First-principles data

formula, symmetry, method, result
Ga7P7H3Cl3, Cm, r²SCAN+rVV10, unit cell volume 787.2 Å³; number of atoms in the cell 40
Ti₆Al₂O, P3̄m1, DFT-r2SCAN, unit cell volume (Z = 1) 135.4 Å³
RbKZnO₂, I4mm, r²SCAN+D3(BJ), unit cell volume (10 atoms) 211.3 Å³
Ba₂Pt₂Au₂BiAsSb₂, Pm, MACE-MPA-0 (machine-learned potential), cell volume (10 atoms) 258.2 Å³
Nb₅VNi₂, P4̄m2, DFT-PBEsol, conventional cell volume (8 atoms) 122.7 Å³; volume per atom 15.34 Å³
TiO(SO₄) (titanium(IV) oxysulfate), Cc, DFT-r2SCAN, cell volume V 337.7 Å³; number of atoms in the cell 28
Sr₃Be₃SbAs₂H₃, R3, DFT-r2SCAN, "cell volume V (hexagonal axes, 36 atoms) 622.6 Å³"
In2OTe2, I41md, r²SCAN+D3(BJ), unit-cell volume 782.2 Å³; number of formula units Z 4
La₄Pd₃Sb₈, P4̄2m, DFT-PBE, cell volume (15 atoms) 410.7 Å³
V₂W₅, C2/m, DFT-r2SCAN, volume of the conventional unit cell 211.4 Å³; number of formula units Z 2
TaW, Cmm2, DFT-PBEsol, cell volume V 198.7 Å³; number of formula units Z 6
Rb₂Hg₃In, R3̄m, DFT-r2SCAN, "cell volume (hexagonal axes, 18 atoms) 583.4 Å³; volume per atom 32.41 Å³"